| formula | space group | functional | permittivity at 633 nm (ε1) | permittivity at 633 nm (ε2) |
|---|---|---|---|---|
| Nb2CSb2 | R-3m, No. 166 | r2SCAN+rVV10 | 5.3 | 23 |
| Mo-Zn compound MoZn3 | Pm-3m, No. 221 | r2SCAN | 12 | 11 |
| Mg2Ga2Al3 | C2/m | r2SCAN | -15 | 46 |
| samarium nickel antimonide (SmNiSb2) | P4/nmm, No. 129 | r2SCAN | -0.88 | 9.9 |
| Y-Mg-Rh compound YMgRh4 | F-43m, No. 216 | r2SCAN | -13 | 26 |
| Sc3ZnN | Cmmm | r2SCAN | 6.8 | 16 |
| Ba-Sc-Pt-Al compound BaScPt2Al | I-4m2, No. 119 | r2SCAN | -3.1 | 17 |
| Cu-Au-Ga compound Cu3Au4Ga | Cmmm, No. 65 | r2SCAN | -13 | 14 |
| Y2Ag2GeSi | P-6m2 | r2SCAN | -2.5 | 24 |
| Hf-Ni-Ga compound Hf4Ni2Ga5 | P2/m, No. 10 | r2SCAN | 4.3 | 22 |
| SrPt2Al9 | I41/amd | r2SCAN | -8.8 | 28 |
| Ru-Ta-Sn compound Ru2TaSn | I4/mmm, No. 139 | r2SCAN | 24 | 20 |